| Crystal | Symmetry | Functional | Result |
|---|---|---|---|
| orthorhombic BaLaCrO4 | No. 36 | r2SCAN+U | maximum atomic magnetic moment μ_max 2.34 μB; net magnetization 0.00 T; energy gain of the FM state over the most stable alternative spin configuration -84 meV per magnetic atom |
| tetragonal ordered Al0.5Ga0.5N | No. 115 | PBEsol | hole conductivity effective mass (directional harmonic mean) 0.528 mₑ; Hill-averaged shear modulus G_H 111.4 GPa; Young's modulus (Voigt–Reuss–Hill average) 280.9 GPa; elastic constant C11 381.4 GPa; elastic constant C12 53.07 GPa |
| HfTaN2 | P-6m2 | PET-OMAD-S (machine-learned potential) | lowest q = 0 optical phonon frequency ν_opt (minus sign if imaginary) 114.2 cm-1 |
| rhombohedral BaTiF6 | No. 166 | WC | volume 14 Å3/atom |